formula  symmetry  functional  states at Fermi level with spin-orbit coupling [per eV per atom]
Sc5RuAu4  P4/mmm  DFT-r2SCAN  0.54